DFT results

RhPt2Zn (P4/mmm) was studied in r²SCAN, where its mean interband ε2 from 800 to 2500 nm equals 60.
NaBiMnF₆ (P-31c, #163) was studied in r2SCAN+U shifted to the HSE06 gap, where its onset of direct absorption at 1 per μm equals 5.16 eV, its calculated onset above band gap equals 0.38 eV, its onset of direct absorption at 10 per μm equals 5.43 eV, its direct absorption at 589 nm equals 0.00 per μm and its efficiency of an ideal solar cell 0.5 μm thick by direct absorption equals 0.0 %.